First-principles data

Crystal	Space group	System	Method	Result
NiO	-	nanosheet	WC	electronic DOS in a window of about ±0.2 eV centered on the Fermi energy 0.687 states/eV per atom; spin polarization P close to the Fermi level -39.97 %; maximum local spin moment 0.871 μ_B
Ba2Co(BO3)2	C2/m	-	r2SCAN+U	theoretical energy gap 3.55 eV